First-principles data

According to r2SCAN+rVV10, Cd(0001) on a PbF2(111) substrate has a spacing of 2.63 Å.